First-principles data

crystal	symmetry	system	method	formation energy from the elements [eV atom⁻¹]	measured
Pt3In0.5Mn0.5	Pm-3m	random solid solution	r2SCAN	-0.46	-
Rb2CoBeH6	P-3m1	-	r2SCAN	-0.27	-
Ta2NbC3	Immm	-	r2SCAN	-0.67	-
carobbiite (KF)	-	-	r2SCAN+D4	-2.95	formation enthalpy = -562.6 kJ/mol, or -2.915 eV/atom (298 K)
Mg2Sc2Pt3	R-3m	-	PBEsol	-0.97	-
LiTlRu2O8	R-3	-	r2SCAN	-0.99	-
GaAlAs2	R-3m	-	PBEsol	-0.13	-
Mg3PdZn	C2/m	-	r2SCAN	-0.33	-
La2Ni2Si	Immm	-	r2SCAN	-0.53	-
MnIn4SnS8	R3m	-	r2SCAN	-0.72	-
MgLaSn	P4/nmm	-	r2SCAN+SOC	-0.67	-
MoFe14Al	Cmmm	-	r2SCAN	0.00	-
TiTa4	R-3m	-	r2SCAN	0.04	-
RbK2VF5	Immm	-	r2SCAN+U	-3.01	-
KCu2Mg2V3O12	C2/c	-	r2SCAN	-2.31	-
TaNb2	Cmmm	-	r2SCAN+D3(BJ)	0.00	-
Rh2BiSb	P-6m2	-	r2SCAN	-0.34	-
Ca2Ni6GaC	R-3m	-	r2SCAN	-0.25	-
La2Ru2GeSi	P4mm	-	r2SCAN	-0.79	-
Li3N2	Immm	-	r2SCAN	-0.32	-
Zn5CdTe6	P31m	-	r2SCAN+D3(BJ)-ATM+SOC	-0.52	-
Ni6Fe2O9	P-31m	-	r2SCAN+U	-1.33	-
TlMg12Zn3Se16	I-43m	-	r2SCAN	-1.25	-
Li2SrPaCl8	Cmmm	-	r2SCAN+rVV10	-2.33	-